DFT results

Ag2TeBr6 (R-3)
functional: r2SCAN+D4, averaged at 300 K
avg. m$_h$*: 3.11 m_e

In2GaAlP4 (Cm)
functional: hybrid DFT (HSE06)
calculated energy band gap: 2.08 eV
lab value: Al0.25Ga0.25In0.5P (alloy, F-43m): band gap 2.25 eV (disordered alloy, at direct-indirect crossover composition)

B$_4$C (Cm, #8)
functional: diffusion Monte Carlo on cohesion (with LDA's fixed nodes, against r2SCAN+rVV10)
DMC correction to the cohesive energy: -0.21 eV per atom

Hg2(BF4)F (Imm2)
functional: rev-vdW-DF2
mean atomic volume: 17.0 A^3/atom